DFT results

CsK2Mn(PO4)2 in C2/m was studied in r2SCAN+U, where its density-of-states mass of conduction electrons equals 21 mₑ, its effective density of states in the conduction band at 300 K equals 2.4e+21 per cm³, its energy difference from the first conduction band to the next with the same spin equals 2.19 eV, its hole mass equals 12 mₑ, its hole DOS effective mass equals 8.9 mₑ and its effective density of states at the valence band edge at 300 K equals 6.6e+20 per cm³.

Ni3Sr2P4 in P-4m2 was studied in HSE06, where its electronic density of states near the Fermi level (within about 0.2 eV) equals 0.376 states/eV per atom.